crystal	space group	method	unit cell volume (hexagonal axes) [Å³]	number of formula units Z
HoCsSe2	R-3m	DFT-PBEsol	374.4	3